Calculated properties

r2SCAN+rVV10 gives V(SO4)F3 in Pbcn an average QTAIM charge of V of 2.51 e, an average QTAIM charge of S of 3.98 e, an average QTAIM charge of O of -1.22 e and an average QTAIM charge of F of -0.54 e.
DFT (r2SCAN) gives Ni₂Cu₅Zn₂ in #8 an average QTAIM charge of Ni of -0.15 e, an average QTAIM charge of Cu of -0.04 e and an average QTAIM charge of Zn of 0.26 e.
DFT (r2SCAN) predicts that alpha-NaAlO2 in R-3m has an average QTAIM charge of Na of 0.86 e, an average QTAIM charge of Al of 2.58 e and an average QTAIM charge of O of -1.72 e.
DFT (r2SCAN) predicts that La₂Rh₄GaP₃ in #115 has an average QTAIM charge of La of 1.58 e, an average QTAIM charge of Rh of -0.51 e, an average QTAIM charge of Ga of 0.39 e and an average QTAIM charge of P of -0.51 e.
r2SCAN+rVV10 predicts that Na₂Mg(SO₃)₂·2H₂O in #2 has an average QTAIM charge of Na of 0.89 e, an average QTAIM charge of Mg of 1.78 e, an average QTAIM charge of H of 0.64 e, an average QTAIM charge of S of 2.60 e and an average QTAIM charge of O of -1.42 e.
DFT (r2SCAN) gives Rb3Na(SeO3)2 in P-3m1 an average QTAIM charge of Rb of 0.86 e, an average QTAIM charge of Na of 0.91 e, an average QTAIM charge of Se of 1.91 e and an average QTAIM charge of O of -1.22 e.
r2SCAN+rVV10 gives C₇H₆OS in #2 an average QTAIM charge of C of 0.06 e, an average QTAIM charge of H of 0.08 e, an average QTAIM charge of O of -1.23 e and an average QTAIM charge of S of 0.30 e.
r2SCAN+rVV10 gives InTa₂Se₄ in #44 an average QTAIM charge of In of 0.65 e, an average QTAIM charge of Ta of 1.55 e and an average QTAIM charge of Se of -0.94 e.
DFT (r2SCAN) gives SmMo₂SbO₉ in #15 an average QTAIM charge of Sm of 2.35 e, an average QTAIM charge of Mo of 2.75 e, an average QTAIM charge of Sb of 2.02 e and an average QTAIM charge of O of -1.10 e.
r2SCAN+rVV10 predicts that InSnBr₃ in #148 has an average QTAIM charge of In of 0.73 e, an average QTAIM charge of Sn of 1.17 e and an average QTAIM charge of Br of -0.63 e.
DFT (r2SCAN) predicts that Zr6AgC4 in Cmcm has an average QTAIM charge of Zr of 1.71 e, an average QTAIM charge of Ag of -1.78 e and an average QTAIM charge of C of -2.12 e.
DFT (r2SCAN) gives Sc₂PtGa₂ in #127 an average QTAIM charge of Sc of 1.55 e, an average QTAIM charge of Pt of -1.57 e and an average QTAIM charge of Ga of -0.76 e.
DFT (r2SCAN) gives Ag6(PF6)F6 in R-3 an average QTAIM charge of Ag of 0.88 e, an average QTAIM charge of P of 3.99 e and an average QTAIM charge of F of -0.77 e.
DFT (r2SCAN) predicts that Mg₃NiCu₂ in #65 has an average QTAIM charge of Mg of 1.56 e, an average QTAIM charge of Ni of -1.75 e and an average QTAIM charge of Cu of -1.46 e.
DFT (r2SCAN) gives Na₂Ti₄O₉ in #12 an average QTAIM charge of Na of 0.90 e, an average QTAIM charge of Ti of 2.30 e and an average QTAIM charge of O of -1.22 e.
r2SCAN+rVV10 predicts that Li₂InSbBr₆ in #148 has an average QTAIM charge of Li of 0.91 e, an average QTAIM charge of In of 0.78 e, an average QTAIM charge of Sb of 1.42 e and an average QTAIM charge of Br of -0.67 e.